Simulation summary

Gd2Mn17C3 in R-3m | PBE+U | unit cell volume (hexagonal axes) 799.9 Å³ | number of formula units Z 3
Au6P3Te2Se in Cm | r2SCAN | unit-cell volume (Z = 2) 524.9 Å³ | volume per atom 21.87 Å³
MgPd6Al8 in R-3 | r2SCAN | conventional cell volume (hexagonal axes, 45 atoms) 725.8 Å³ | volume per atom 16.13 Å³
LiAlO2 in P3m1 | PBEsol | cell volume (Z = 1) 39.87 Å³
CdHgZn2S4 in P3m1 | PET-OMAD-S (machine-learned potential) | unit cell volume 176.0 Å³ | number of formula units Z 1
Sn2C3Si3 in R3m | HSE06 | cell volume V (hexagonal axes) 399.9 Å³ | number of formula units Z 3 | volume per atom 16.66 Å³
SrAlO2F in Cc | r2SCAN | conventional cell volume 948.0 Å³ | number of formula units Z 12
Ta4Mo3Ir in Pmmm | PBEsol | unit cell volume 129.5 Å³ | number of atoms in the cell 8
ordered Hf0.5Zr0.5Si in Pmc2_1 | PBEsol | cell volume (8 atoms) 135.9 Å³
ZrV2C2 in Immm | LDA | conventional cell volume 118.8 Å³ | number of formula units Z 2 | volume per atom 11.88 Å³
CdI2-type SiS2 | rev-vdW-DF2 | volume of the conventional unit cell 54.92 Å³ | number of formula units Z 1
chalcopyrite CdGeAs2 | revPBE | volume of the unit cell 430.6 Å³ | number of formula units Z 4 | volume per atom 26.91 Å³
Mg2InSbO6 in R3 | r2SCAN | volume of the conventional unit cell (hexagonal axes, Z = 3) 336.3 Å³
BiSbS3 in Cm | PBE+D3(BJ) | cell volume 483.1 Å³ | number of formula units Z 4
BaInGa in P-6m2 | r2SCAN | volume of the conventional unit cell 98.01 Å³ | number of formula units Z 1 | volume per atom 32.67 Å³
VWB4 in Pmmm | r2SCAN+SOC | volume of the conventional unit cell 49.64 Å³ | number of formula units Z 1 | volume per atom 8.273 Å³
Bi2MgTiO6 in P2_1/c | HSE06 | cell volume V (20 atoms) 239.4 Å³ | volume per atom 11.97 Å³
Mn2Bi3 in R-3c | MACE-MPA-0 (machine-learned potential) | unit cell volume (hexagonal axes, 30 atoms) 755.5 Å³
AlSbSiSe in P3m1 | PBEsol+D3(BJ) | volume of the conventional unit cell (4 atoms) 99.92 Å³
NpN in Fm-3m | r2SCAN (remark: doubtful) | volume of the unit cell 122.4 Å³ | number of formula units Z 4 | volume per atom 15.30 Å³
CuIn2PSe2 in I-4m2 | vdW-DF3-opt1 | conventional cell volume (Z = 2) 297.1 Å³
ZrFeGa in P-62m | PBEsol | volume of the unit cell 136.0 Å³ | number of atoms in the cell 9
CuTe2Br in P2_1/c | MACE-MPA-0 (machine-learned potential) | unit-cell volume (Z = 4) 494.7 Å³ | volume per atom 30.92 Å³
RbSbBrF3 in P-1 | PBE | unit-cell volume 295.4 Å³ | number of atoms in the cell 12